Crystal; Space group; Method; Result
VNbTi; Fmm2; r2SCAN; conventional cell volume (12 atoms) 198.4 Å³
body-centered cubic niobium metal; -; PBE; "unit cell volume 36.20 Å³; number of atoms in the cell 2; volume per atom 18.10 Å³"